DFT results

orthorhombic La$_{4}$As$_{2}$S$_{9}$ in Pbcn, orthorhombic | r²SCAN+rVV10 | volume of the conventional unit cell (Z = 4): 1505 Å³
orthorhombic Zn$_{3}$HgS$_{2}$Se$_{2}$ in Cmm2, orthorhombic | DFT (LDA) | conventional cell volume: 345.4 Å³ | number of formula units Z: 2
HfZrO$_{4}$ (HZO) in C2/m, monoclinic | MACE-MPA-0 (machine-learned potential) | volume of the unit cell: 267.9 Å³ | number of atoms in the cell: 24 | volume per atom: 11.16 Å³
monoclinic As$_{2}$S$_{3}$ (arsenic trisulfide) in C2/m, monoclinic | rev-vdW-DF2 | unit cell volume: 425.8 Å³ | number of formula units Z: 4
AuCuHgGeS4 in I-4 | OFR2 | cell volume: 336.1 Å³ | number of formula units Z: 2
GaSb3As4 in P-3m1 | DFT-r2SCAN | volume of the conventional unit cell (8 atoms): 188.3 Å³
orthorhombic Sn$_{3}$SrBa in Cmcm, orthorhombic | DFT-r2SCAN | unit cell volume: 722.4 Å³ | number of atoms in the cell: 20
tetragonal TaSr$_{2}$O$_{4}$ in I4/mmm, tetragonal | r²SCAN+rVV10 | volume of the conventional unit cell: 202.0 Å³ | number of atoms in the cell: 14
monoclinic NbAlCa$_{2}$O$_{6}$ in P2$_{1}$/c, monoclinic | r²SCAN+D3(BJ) | unit cell volume (20 atoms): 219.1 Å³
orthorhombic Li$_{2}$SOH$_{2}$ in Pmn2$_{1}$, orthorhombic | PBE0 | conventional cell volume (12 atoms): 133.0 Å³
tetragonal BePd$_{2}$ in I4/mmm, tetragonal | DFT-r2SCAN | unit cell volume (Z = 2): 74.22 Å³
zinc-blende germanium carbide in F-43m, cubic | LAK | unit cell volume (8 atoms): 97.81 Å³
monoclinic Pt$_{5}$Rh$_{2}$ in C2/m, monoclinic | DFT-PBEsol | volume of the conventional unit cell (14 atoms): 204.1 Å³
orthorhombic SnIn$_{2}$Te in Pmn2$_{1}$, orthorhombic | DFT-PBEsol | unit cell volume: 287.6 Å³ | number of formula units Z: 2
Ba2Rh2Zn in R-3m | mBEEF | conventional cell volume (hexagonal axes): 502.8 Å³ | number of atoms in the cell: 15
monoclinic Zn$_{2}$As$_{2}$O$_{7}$ (zinc pyroarsenate) in C2/m, monoclinic | DFT-PBEsol | unit-cell volume: 261.8 Å³ | number of formula units Z: 2 | volume per atom: 11.90 Å³